DFT results

| Crystal | Symmetry | Method | Result |
|---|---|---|---|
| Li8TaNb7O24 | R3 | DFT-r2SCAN | single-axis rms displacement u_rms (Li, 0 K) 0.089 Å; single-axis rms displacement u_rms (Ta, 0 K) 0.028 Å; single-axis rms displacement u_rms (Nb, 0 K) 0.032 Å; single-axis rms displacement u_rms (O, 0 K) 0.056 Å |
| beta1-potassium hexafluorouranate(IV) | - | r2SCAN+U | single-axis rms displacement u_rms (K, 0 K) 0.059 Å; single-axis rms displacement u_rms (U, 0 K) 0.029 Å; single-axis rms displacement u_rms (F, 0 K) 0.064 Å |